According to HSE06, ordered Co3Si0.5Ge0.5 [No. 225] has a unit cell volume (32 atoms) of 380.8 Å³.

At the PBE level, BaPbZr2O6 [Pmm2] shows a unit cell volume of 151.1 Å³ and a number of formula units Z of 1.

According to optB88-vdW, ZrHfGe2As2 [No. 99] has a volume of the conventional unit cell of 116.4 Å³ and a number of formula units Z of 1.

According to r2SCAN, chalcopyrite copper gallium sulfide [No. 122] has a cell volume (Z = 4) of 297.3 Å³.

At the r2SCAN level, Co3Pt2PdO6 [No. 12] shows a cell volume V (24 atoms) of 246.5 Å³ and a volume per atom of 10.27 Å³.

At the r2SCAN level, La5Ru2 [C2/c] shows a conventional cell volume of 843.9 Å³ and a number of formula units Z of 4.

At the r2SCAN level, SrNiAg [P21/m] shows a unit cell volume of 417.6 Å³ and a number of atoms in the cell of 18.

At the HSEsol level, In2Zn3S6 [No. 156] shows a cell volume (Z = 1) of 231.3 Å³.

At the r2SCAN level, IrMoTi3 [No. 63] shows a unit cell volume of 312.0 Å³ and a number of atoms in the cell of 20.

At the AM05 level, AgMo [No. 65] shows a unit cell volume of 62.95 Å³ and a number of atoms in the cell of 4.

According to GFN1-xTB (tight binding), NbTi5CN5 [No. 156] has a unit cell volume (12 atoms) of 104.1 Å³.

At the PBEsol level, Bi2Na [No. 227] shows a unit-cell volume of 798.0 Å³ and a number of atoms in the cell of 24.

According to MACE-MPA-0 (machine-learned potential), wurtzite MgSe [P63mc] has a unit cell volume of 108.5 Å³ and a number of atoms in the cell of 4.

At the PET-MAD-S 1.6+D3(BJ) (machine-learned potential) level, AlB3P4 [No. 44] (remark: doubtful: it relaxed to a cell whose proportions differ from the given one's by over 8%) shows a unit cell volume of 301.0 Å³, a number of atoms in the cell of 16 and a volume per atom of 18.81 Å³.

At the PBEsol level, CSi11 [No. 156] shows a unit cell volume (Z = 1) of 221.1 Å³ and a volume per atom of 18.43 Å³.

According to optB88-vdW, ZnNa2 [No. 140] has a cell volume V (12 atoms) of 302.4 Å³.

According to PET-OMat-S (machine-learned potential), disodium cyanamide [No. 12] has a unit-cell volume (10 atoms) of 134.1 Å³.

At the r²SCAN+rVV10 level, Th6HgTe5 [No. 123] shows a unit-cell volume (Z = 1) of 339.7 Å³.

At the r²SCAN+rVV10 level, ordered GaSe0.5S0.5 [No. 62] shows a volume of the conventional unit cell (16 atoms) of 371.2 Å³.

At the r2SCAN level, AuMg4 [No. 198] shows a conventional cell volume of 397.0 Å³ and a number of formula units Z of 4.

According to PBE+D4, ordered InAs0.5Sb0.5 [No. 115] has a unit cell volume of 128.0 Å³ and a number of atoms in the cell of 4.

According to r2SCAN, MoNbSi2C4 [No. 156] has a unit-cell volume of 95.84 Å³ and a number of atoms in the cell of 8.

According to r2SCAN, beta-AgI [P63mc] has a unit-cell volume (Z = 2) of 143.2 Å³ and a volume per atom of 35.79 Å³.

According to r2SCAN, Sc2As [P-62m] has a volume of the unit cell (Z = 3) of 179.2 Å³.